Simulation summary

With r²SCAN, we obtain for AsLiMg in I-4m2 a magnetic moment of 0.00 μB/atom. Calculations on Nb3Zr in Immm with r²SCAN yield a mean atomic volume of 19.1 Å³/atom. With r²SCAN, we obtain for IrNi2Sc8 in C2/m an elastic modulus c11 of 133 GPa, an elastic modulus c12 of 59.8 GPa, an elastic modulus c13 of 64.0 GPa, an elastic modulus c22 of 140 GPa, an elastic modulus c23 of 59.8 GPa and an elastic modulus c33 of 140 GPa. Calculations on amorphous 43In2O3·13.3Ga2O3·26.6ZnO·17.2SiO2 with r2SCAN+rVV10 (remark: a learned potential made the glass) yield an average BEC of Ga of 2.91 e, an average BEC of In of 3.23 e, an average BEC of O of -2.04 e, an average BEC of Si of 3.29 e and an average BEC of Zn of 2.14 e. With HSE06, we obtain for CeGaO3 in Pnma a calculated band gap Eg of 3.39 eV. Calculations on holes in FK5La4O16Si4 in I-4 with r2SCAN + spin-orbit coupling (remark: The holes are so heavy that they may hop rather than move in bands, which the calculation assumes) yield a thermopower at 300 K for a doping level of 1e+18 cm⁻³ of 782 uV/K, a thermopower at 300 K for a doping level of 1e+19 cm⁻³ of 583 uV/K, a thermopower at 300 K for a doping level of 1e+20 cm⁻³ of 385 uV/K and a thermopower at 300 K for a doping level of 1e+21 cm⁻³ of 188 uV/K. With r²SCAN, we obtain for a (100)-oriented GaNbZn2 surface in P4_2/mmc a surface energy per unit area of 1.94 J/m². Calculations on BiTaO4 in I41/a with r2SCAN shifted to the HSE06 gap + spin-orbit coupling yield a static refractive index n(0) of 2.32, an optical permittivity ε_opt of 5.39, a refractive index at 589 nm of 2.41, a static electronic birefringence of 0.085, a birefringence Δn at 589 nm of 0.104 and an Abbe's number of 21.